[r2SCAN with spin–orbit coupling] tetragonal Ga2GeSe (I-42d, No. 122), electron transport: highest power factor over relaxation time (300 K) = 9.0 ×10¹⁰ W/(m K² s), highest power factor over relaxation time (600 K) = 29 ×10¹⁰ W/(m K² s), highest power factor over relaxation time (900 K) = 57 ×10¹⁰ W/(m K² s)
[r2SCAN with spin–orbit coupling] cubic GaAuBa (P213, No. 198), positive charge carriers (holes) (remark: The undoped crystal's own electrons and holes change the coefficient by 10 μV/K or more up to 10²¹ per cm³ at 300 K, up to 10²¹ at 600 K and up to 10²¹ at 900 K, and the second set's often at heavier doping and lower temperature too. Those values hang on the overlap, and on giving electrons and holes the same relaxation time. r2SCAN can close a real gap. HSE06 gives these bands no gap): highest power factor over relaxation time (300 K) = 2.9 ×10¹⁰ W/(m K² s), highest power factor over relaxation time (600 K) = 9.8 ×10¹⁰ W/(m K² s), highest power factor over relaxation time (900 K) = 15 ×10¹⁰ W/(m K² s)
[r2SCAN with spin–orbit coupling] Pr2Ti2O5S2 (I4/mmm), electrons (remark: The undoped crystal's own electrons and holes change the coefficient by 10 μV/K or more up to 10¹⁸ per cm³ at 900 K, and the second set's often at heavier doping and lower temperature too. Those values hang on the gap, and on giving electrons and holes the same relaxation time. r2SCAN usually makes a gap too narrow. In the DFT code and without spin-orbit coupling, HSE06 gives these bands a gap of 2.05 eV): highest power factor over relaxation time (300 K) = 9.4 ×10¹⁰ W/(m K² s), highest power factor over relaxation time (600 K) = 18 ×10¹⁰ W/(m K² s), highest power factor over relaxation time (900 K) = 26 ×10¹⁰ W/(m K² s)
[r2SCAN with spin–orbit coupling] tetragonal InAg2BSe4 (I-4, No. 82), positive charge carriers (holes) (remark: The undoped crystal's own electrons and holes change the coefficient by 10 μV/K or more up to 10¹⁸ per cm³ at 900 K, and the second set's often at heavier doping and lower temperature too. Those values hang on the gap, and on giving electrons and holes the same relaxation time. r2SCAN usually makes a gap too narrow. HSE06 gives these bands a gap of 1.51 eV): highest power factor over relaxation time (300 K) = 23 ×10¹⁰ W/(m K² s), highest power factor over relaxation time (600 K) = 49 ×10¹⁰ W/(m K² s), highest power factor over relaxation time (900 K) = 62 ×10¹⁰ W/(m K² s)
[r2SCAN with spin–orbit coupling] tetragonal PtK3H5 (P4/mbm, No. 127), positive charge carriers (holes): highest power factor over relaxation time (300 K) = 3.4 ×10¹⁰ W/(m K² s), highest power factor over relaxation time (600 K) = 5.2 ×10¹⁰ W/(m K² s), highest power factor over relaxation time (900 K) = 7.0 ×10¹⁰ W/(m K² s)
[r2SCAN with spin–orbit coupling] orthorhombic AgLaBaSeS2 (Cmcm, No. 63), positive charge carriers (holes): highest power factor over relaxation time (with a coefficient of at least 100 microvolt per K, 300 K) = 7.2 ×10¹⁰ W/(m K² s)
[HSE06 with spin–orbit coupling] monoclinic SnAg3P7 (P21/m, No. 11), electron transport: highest power factor over relaxation time (300 K) = 9.9 ×10¹⁰ W/(m K² s), highest power factor over relaxation time (600 K) = 25 ×10¹⁰ W/(m K² s), highest power factor over relaxation time (900 K) = 38 ×10¹⁰ W/(m K² s)
[r2SCAN with spin–orbit coupling] orthorhombic AsPO4 (Pnma, No. 62), positive charge carriers (holes): highest power factor over relaxation time (300 K) = 17 ×10¹⁰ W/(m K² s), highest power factor over relaxation time (600 K) = 23 ×10¹⁰ W/(m K² s), highest power factor over relaxation time (900 K) = 24 ×10¹⁰ W/(m K² s)
[HSE06] PbFCl-type NdSeF, positive charge carriers (holes): highest power factor over relaxation time (300 K) = 15 ×10¹⁰ W/(m K² s), highest power factor over relaxation time (600 K) = 31 ×10¹⁰ W/(m K² s), highest power factor over relaxation time (900 K) = 45 ×10¹⁰ W/(m K² s)
[r2SCAN with spin–orbit coupling] pyrite-type palladium pernitride, positive charge carriers (holes) (remark: The undoped crystal's own electrons and holes change the coefficient by 10 μV/K or more up to 10²⁰ per cm³ at 300 K, up to 10²¹ at 600 K and up to 10²¹ at 900 K, and the second set's often at heavier doping and lower temperature too. Those values hang on the gap, and on giving electrons and holes the same relaxation time. r2SCAN usually makes a gap too narrow. HSE06 gives these bands a gap of 0.16 eV): highest power factor over relaxation time (300 K) = 150 ×10¹⁰ W/(m K² s), highest power factor over relaxation time (600 K) = 290 ×10¹⁰ W/(m K² s), highest power factor over relaxation time (900 K) = 210 ×10¹⁰ W/(m K² s)
[r2SCAN with spin–orbit coupling] monoclinic calcium acid pyrophosphate (C2/c, No. 15), positive charge carriers (holes) (remark: The holes are so heavy that they may hop rather than move in bands, which the calculation assumes): highest power factor over relaxation time (300 K) = 14 ×10¹⁰ W/(m K² s), highest power factor over relaxation time (600 K) = 17 ×10¹⁰ W/(m K² s), highest power factor over relaxation time (900 K) = 16 ×10¹⁰ W/(m K² s)
[r2SCAN with spin–orbit coupling] rhombohedral MoBa3O6 (R-3, No. 148), positive charge carriers (holes) (remark: The holes are so heavy that they may hop rather than move in bands, which the calculation assumes): highest power factor over relaxation time (300 K) = 9.0 ×10¹⁰ W/(m K² s), highest power factor over relaxation time (600 K) = 13 ×10¹⁰ W/(m K² s), highest power factor over relaxation time (900 K) = 15 ×10¹⁰ W/(m K² s)
[r2SCAN with spin–orbit coupling] orthorhombic Ti3O3N2 (Cmcm, No. 63), positive charge carriers (holes): highest power factor over relaxation time (300 K) = 3.7 ×10¹⁰ W/(m K² s), highest power factor over relaxation time (600 K) = 11 ×10¹⁰ W/(m K² s), highest power factor over relaxation time (900 K) = 25 ×10¹⁰ W/(m K² s)
[HSE06 with spin–orbit coupling] monoclinic AsP3 (Cm, No. 8), electron transport: highest power factor over relaxation time (with a coefficient of at least 100 microvolt per K, 300 K) = 19 ×10¹⁰ W/(m K² s)
[HSE06 with spin–orbit coupling] monoclinic MoCa2O5 (C2, No. 5), positive charge carriers (holes): highest power factor over relaxation time (300 K) = 15 ×10¹⁰ W/(m K² s), highest power factor over relaxation time (600 K) = 29 ×10¹⁰ W/(m K² s), highest power factor over relaxation time (900 K) = 34 ×10¹⁰ W/(m K² s)
[r2SCAN with spin–orbit coupling] Ca2GeB2O7 (P-421m), electrons: highest power factor over relaxation time (300 K) = 3.3 ×10¹⁰ W/(m K² s), highest power factor over relaxation time (600 K) = 9.1 ×10¹⁰ W/(m K² s), highest power factor over relaxation time (900 K) = 16 ×10¹⁰ W/(m K² s)
[HSE06 with spin–orbit coupling] defect pyrochlore silver antimonate, positive charge carriers (holes) (remark: The holes are so heavy that they may hop rather than move in bands, which the calculation assumes): highest power factor over relaxation time (300 K) = 19 ×10¹⁰ W/(m K² s), highest power factor over relaxation time (600 K) = 26 ×10¹⁰ W/(m K² s), highest power factor over relaxation time (900 K) = 28 ×10¹⁰ W/(m K² s)
[r2SCAN with spin–orbit coupling] rhombohedral Y4Ba3O9 (R32, No. 155), positive charge carriers (holes): highest power factor over relaxation time (600 K) = 12 ×10¹⁰ W/(m K² s)
[HSE06 with spin–orbit coupling] tetragonal ordered Mg0.5Hg0.5SiP2 (I-4, No. 82), positive charge carriers (holes): highest power factor over relaxation time (300 K) = 42 ×10¹⁰ W/(m K² s), highest power factor over relaxation time (600 K) = 71 ×10¹⁰ W/(m K² s), highest power factor over relaxation time (900 K) = 80 ×10¹⁰ W/(m K² s)
[r2SCAN with spin–orbit coupling] tetragonal InPS4 (I-4, No. 82), positive charge carriers (holes): highest power factor over relaxation time (300 K) = 9.1 ×10¹⁰ W/(m K² s), highest power factor over relaxation time (600 K) = 25 ×10¹⁰ W/(m K² s), highest power factor over relaxation time (900 K) = 38 ×10¹⁰ W/(m K² s)
[r2SCAN with spin–orbit coupling] orthorhombic SnAu2BaS4 (I222, No. 23), electron transport (remark: The undoped crystal's own electrons and holes change the coefficient by 10 μV/K or more up to 10¹⁸ per cm³ at 900 K, and the second set's often at heavier doping and lower temperature too. Those values hang on the gap, and on giving electrons and holes the same relaxation time. r2SCAN usually makes a gap too narrow. HSE06 gives these bands a gap of 1.46 eV): highest power factor over relaxation time (with a coefficient of at least 100 microvolt per K, 300 K) = 2.6 ×10¹⁰ W/(m K² s), highest power factor over relaxation time (with a coefficient of at least 100 microvolt per K, 600 K) = 6.7 ×10¹⁰ W/(m K² s)
[HSE06 with spin–orbit coupling] orthorhombic SnPtS (Pca21, No. 29), positive charge carriers (holes): highest power factor over relaxation time (300 K) = 21 ×10¹⁰ W/(m K² s), highest power factor over relaxation time (600 K) = 50 ×10¹⁰ W/(m K² s), highest power factor over relaxation time (900 K) = 70 ×10¹⁰ W/(m K² s)
[r2SCAN with spin–orbit coupling] SrCrO4 (P21/c), holes (remark: The holes are so heavy that they may hop rather than move in bands, which the calculation assumes): highest power factor over relaxation time (300 K) = 7.1 ×10¹⁰ W/(m K² s), highest power factor over relaxation time (600 K) = 8.7 ×10¹⁰ W/(m K² s), highest power factor over relaxation time (900 K) = 9.0 ×10¹⁰ W/(m K² s)
[HSE06 with spin–orbit coupling] ZnInGaTe2Se2 (P1), electrons: highest power factor over relaxation time (300 K) = 3.9 ×10¹⁰ W/(m K² s), highest power factor over relaxation time (600 K) = 15 ×10¹⁰ W/(m K² s), highest power factor over relaxation time (900 K) = 31 ×10¹⁰ W/(m K² s)